Calculated properties

[r2SCAN+rVV10] CuHg2Te2I (Cmc2_1): volume of the conventional unit cell = 778.1 Å³, number of atoms in the cell = 24
[r2SCAN+rVV10] NaAsTe2 (R-3m): volume of the conventional unit cell (hexagonal axes) = 337.4 Å³, number of formula units Z = 3, volume per atom = 28.12 Å³
[r2SCAN] LaFe2Ga6 (P4/mmm): volume of the conventional unit cell (9 atoms) = 151.9 Å³
[PBEsol] LaCoSn (P4/nmm): unit cell volume (6 atoms) = 138.0 Å³
[PET-OMAD-S (machine-learned potential)] BaCuSn2 (Cmcm): unit cell volume = 421.7 Å³, number of atoms in the cell = 16
[rev-vdW-DF2] AsSe2 (P2_1): volume of the unit cell = 592.3 Å³, number of atoms in the cell = 24
[HSE06] ScNaS2 (R-3m): cell volume V (hexagonal axes, Z = 3) = 241.7 Å³
[r2SCAN] Ag (Im-3m): cell volume V = 34.82 Å³, number of atoms in the cell = 2, volume per atom = 17.41 Å³
[PBE] PtCu4Al5 (C2/m): volume of the conventional unit cell = 290.8 Å³, number of formula units Z = 2
[PBEsol] Ta2Ru3 (Fmmm): unit cell volume (20 atoms) = 307.2 Å³
[r2SCAN+rVV10] HgVO3 (P-1): volume of the conventional unit cell = 137.0 Å³, number of atoms in the cell = 10
[RPBE] YAG (Y3Al5O12): cell volume V = 1821 Å³, number of formula units Z = 8
[PBEsol] D022 TaPd3: cell volume (Z = 2) = 119.4 Å³
[CHGNet 0.3.0 (machine-learned potential)] YSn3 (Pm-3m): unit cell volume (Z = 1) = 104.7 Å³, volume per atom = 26.17 Å³
[optB88-vdW] α-Fe2O3 (R-3c): conventional cell volume (hexagonal axes, Z = 6) = 297.3 Å³
[r2SCAN+rVV10] AsTe3 (P-3): unit cell volume (32 atoms) = 1068 Å³